{"compound": "As1 Fe1 Mn1", "space_group": "P-62m", "method": "r2SCAN meta-GGA", "mass density [g/cm3]": 7.26, "formation energy with respect to competing phases [meV per atom]": 91, "cohesive energy of the solid [eV per atom]": 3.79, "DOS(EF) [per eV per atom]": 0.40}